First-principles data

MgPb2SSe2 in Imm2 by HISS → calculated Eg (direct) 1.886 eV